{"formula": "C16H12K2O6", "sg": "P21/c", "case": "Cl on O's site, site 4e at 0.08 0.66 0.32", "xc": "r2SCAN+rVV10 with HSE06 band edges", "number of singly occupied orbitals in the +1 charge state": 0.00, "number of singly occupied orbitals in the 0 charge state": 1}
{"formula": "YScAl", "sg": "P6₃/mmc", "xc": "r²SCAN", "remark": "the magnetic order is undecided", "total magnetic moment per atom [Bohr magnetons per atom]": 0.20}
{"formula": "NbV₂O₇", "sg": "Pa3̄", "xc": "r2SCAN+U", "ratio of bulk modulus to shear modulus": 2.54, "speed of sound (longitudinal) [km s⁻¹]": 6.55, "transverse acoustic velocity [km s⁻¹]": 3.33, "Debye-averaged speed of sound [km s⁻¹]": 3.73, "θ_Debye [K]": 434, "amorphous limit of the lattice thermal conductivity [W m⁻¹ K⁻¹]": 1.1}
{"formula": "V₃Te₄Se₂", "sg": "C2/m", "xc": "r2SCAN+rVV10", "selenium site moment [μB]": -0.13}
{"formula": "CrIrTe", "sg": "Cmcm", "case": "6 GPa", "xc": "LDA", "V/N [Å3/atom]": 17.5}
{"formula": "UN", "sg": "R-3m", "xc": "r²SCAN", "B_0 [GPa]": 189, "measured": "UN (Fm-3m): bulk modulus 200 GPa"}
{"formula": "Sr23CePoTe7O48", "sg": "P-1", "xc": "r2SCANh", "enthalpy of formation [eV/atom]": -2.55}
{"formula": "NbW₂MoS₈", "sg": "Pmm2", "case": "neutral sulfur monovacancy (site 3 of 4), 24 atoms per supercell, pure elements as reference", "xc": "optB88-vdW", "remark": "doubtful: it includes the strain energy of another functional's geometry", "defect formation energy [eV]": 2.91}